With r²SCAN, we obtain for CaIrZn$_3$ (space group P4/nmm) an ε$_1$ at 633 nm of -5.5 and an imaginary permittivity ε″ at 633 nm of 25.